Computed values

With r2SCAN+rVV10, we obtain for Cs3SnPSe7 [P-1, #2] a Pugh's ductility index (B/G) of 1.95, a longitudinal sound velocity of 2.34 km/s, a v_t of 1.29 km/s, an average sound velocity of 1.44 km/s, a T_D of 131 K and a κ_L,min of 0.26 W m-1 K-1.

With r2SCAN meta-GGA, we obtain for Rh3Cu5 intermetallic [R-3m, #166] (remark: metallic, and in good metals electrons carry most of the heat) a Pugh's ductility index (B/G) of 2.73, a longitudinal sound velocity of 5.31 km/s, a v_t of 2.63 km/s, an average sound velocity of 2.95 km/s, a T_D of 378 K and a κ_L,min of 1.1 W m-1 K-1.

With r2SCAN+rVV10, we obtain for ruthenium molybdenum telluride (RuMo2Te4) [P1, #1] a Pugh's ductility index (B/G) of 1.82, a longitudinal sound velocity of 3.24 km/s, a v_t of 1.82 km/s, an average sound velocity of 2.03 km/s, a T_D of 206 K and a κ_L,min of 0.45 W m-1 K-1.

With r2SCAN meta-GGA, we obtain for SmPtSn intermetallic [Pnma, #62] (remark: metallic, and in good metals electrons carry most of the heat) a Pugh's ductility index (B/G) of 2.45, a longitudinal sound velocity of 3.93 km/s, a v_t of 2.02 km/s, an average sound velocity of 2.26 km/s, a T_D of 238 K and a κ_L,min of 0.55 W m-1 K-1.

With r2SCAN+rVV10, we obtain for Ca2LaMgN [P4/mmm] (remark: metallic, and in good metals electrons carry most of the heat) a Pugh's ductility index (B/G) of 1.49, a longitudinal sound velocity of 5.29 km/s, a v_t of 3.15 km/s, an average sound velocity of 3.49 km/s, a T_D of 350 K and a κ_L,min of 0.73 W m-1 K-1.

Calculations on Na2Zn(SeO4)2·2H2O [P-1, #2] with r2SCAN meta-GGA yield a Pugh's ductility index (B/G) of 1.99, a longitudinal sound velocity of 4.81 km/s, a v_t of 2.63 km/s, an average sound velocity of 2.94 km/s, a T_D of 396 K and a κ_L,min of 1.2 W m-1 K-1.

With r2SCAN meta-GGA, we obtain for LiAlSi2O6·H2O [P1, #1] a Pugh's ductility index (B/G) of 1.55, a longitudinal sound velocity of 6.81 km/s, a v_t of 4.01 km/s, an average sound velocity of 4.44 km/s, a T_D of 589 K and a κ_L,min of 1.6 W m-1 K-1.

Calculations on La4YBi5 [I4/m] with r2SCAN+rVV10 (remark: metallic, and in good metals electrons carry most of the heat) yield a Pugh's ductility index (B/G) of 1.74, a longitudinal sound velocity of 3.48 km/s, a v_t of 1.98 km/s, an average sound velocity of 2.20 km/s, a T_D of 200 K and a κ_L,min of 0.38 W m-1 K-1.

With r2SCAN meta-GGA, we obtain for titanium iron cobalt antimonide (Ti2FeCoSb2) [R3m, #160] (remark: metallic, and in good metals electrons carry most of the heat) a Pugh's ductility index (B/G) of 1.80, a longitudinal sound velocity of 5.55 km/s, a v_t of 3.13 km/s, an average sound velocity of 3.49 km/s, a T_D of 402 K and a κ_L,min of 0.98 W m-1 K-1.

With r2SCAN meta-GGA, we obtain for CeCoAl [C2/m] (remark: metallic, and in good metals electrons carry most of the heat) a Pugh's ductility index (B/G) of 1.86, a longitudinal sound velocity of 4.70 km/s, a v_t of 2.63 km/s, an average sound velocity of 2.93 km/s, a T_D of 330 K and a κ_L,min of 0.79 W m-1 K-1.

Calculations on La4Bi2PN2 [C2/m, #12] with r2SCAN+rVV10 (remark: metallic, and in good metals electrons carry most of the heat) yield a Pugh's ductility index (B/G) of 1.95, a longitudinal sound velocity of 3.17 km/s, a v_t of 1.75 km/s, an average sound velocity of 1.95 km/s, a T_D of 187 K and a κ_L,min of 0.39 W m-1 K-1.

Calculations on FrKN4 [I41/amd] with r2SCAN meta-GGA (remark: metallic, and in good metals electrons carry most of the heat) yield a Pugh's ductility index (B/G) of 2.81, a longitudinal sound velocity of 2.78 km/s, a v_t of 1.37 km/s, an average sound velocity of 1.53 km/s, a T_D of 160 K and a κ_L,min of 0.38 W m-1 K-1.